DFT results

[r²SCAN] CaCoZn₃ in Cmcm: log moment slope with log volume = 0.50, hydrostatic bulk modulus = 67.2 GPa
[r²SCAN] Y₇Pd₃ in P6₃mc: log moment slope with log volume = 0.37, hydrostatic bulk modulus = 57.6 GPa
[r²SCAN] Sc₂Ni₄ZnGe₃ in P-4m2: log moment slope with log volume = 2.84, hydrostatic bulk modulus = 138 GPa
[r²SCAN] antiperovskite Ti₃InN: log moment slope with log volume = 4.19, hydrostatic bulk modulus = 153 GPa
[r2SCAN+U] Ni₃Sb(PO₄)₄ in Pm: log moment slope with log volume = 0.39, hydrostatic bulk modulus = 66.0 GPa
[r²SCAN] Ti₂W₂Mn in I4/mmm: log moment slope with log volume = 1.89, hydrostatic bulk modulus = 154 GPa
[r²SCAN] MnHf₂S₄ in C2/m: log moment slope with log volume = 0.49, hydrostatic bulk modulus = 75.5 GPa
[r²SCAN] Sc₈FeGa₃ in P6₃mc: log moment slope with log volume = 3.54, hydrostatic bulk modulus = 69.9 GPa
[r²SCAN] TiCoRhSn in F-43m: log moment slope with log volume = 0.24, hydrostatic bulk modulus = 180 GPa
[r²SCAN] Sc₅CoIr₄ in P4/mmm: log moment slope with log volume = 2.41
[r²SCAN] Co₇Ni in Fm-3m: log moment slope with log volume = 0.38, hydrostatic bulk modulus = 215 GPa
[r²SCAN] YCo₄Sn₄Ge₂ in I-42m: log moment slope with log volume = 3.24, hydrostatic bulk modulus = 120 GPa